Computed values

Task: estimate the PET-OMAD-S (machine-learned potential) result for Pb4CdTeSe4 [I4/m].
Answer: frequency of the lowest Γ-point optical mode (negative values denote imaginary frequencies) 28.36 cm-1